crystal  symmetry  method  zz component of the Zr electric-field-gradient tensor in its principal axis system [×10²¹ V/m²]  η of the EFG at Zr  absolute value of the nuclear quadrupole coupling constant of zirconium [MHz]  highest pure quadrupole resonance frequency of zirconium [MHz]  zz component of the Rh electric-field-gradient tensor in its principal axis system [×10²¹ V/m²]  η of the EFG at Rh
ZrRhPd2  P4/mmm  DFT (r2SCAN)  0.74  0.00  3.16  0.947  -5.85  0.00